DFT results

Formula	Symmetry	Method	Result
Rh₄Zn₂SnGe (rhodium zinc tin germanide)	No. 123	DFT (r2SCAN)	Rh 4d electron count per atom (filled states) 8.6; occupied Rh 4d band center relative to the Fermi level -2.81 eV; Zn 3d electron count per atom (filled states) 10; occupied Zn 3d band center relative to the Fermi level -7.67 eV; Sn 5s electron count per atom (filled states) 1.3; occupied Sn 5s band center relative to the Fermi level -8.99 eV
intermetallic ScMgRhIn₃	No. 51	DFT (r2SCAN)	In 5p electron count per atom (filled states) 2.4; occupied In 5p band center relative to the Fermi level -3.03 eV
intermetallic MnPd₂Cu₅	No. 55	DFT (r2SCAN)	Mn 3d electron count per atom (filled states) 5.5; occupied Mn 3d band center relative to the Fermi level -3.23 eV; Pd 4d electron count per atom (filled states) 9.5; occupied Pd 4d band center relative to the Fermi level -3.24 eV; Cu 3d electron count per atom (filled states) 9.8; occupied Cu 3d band center relative to the Fermi level -2.69 eV
C₁₅H₂₂N₂	No. 4	r2SCAN+rVV10	C 2p electron count per atom (filled states) 2.9; VBM-referenced center of mass of the occupied C 2p partial DOS -5.09 eV; H 1s electron count per atom (filled states) 0.6; VBM-referenced center of mass of the occupied H 1s partial DOS -5.13 eV; N 2p electron count per atom (filled states) 3.6; VBM-referenced center of mass of the occupied N 2p partial DOS -3.96 eV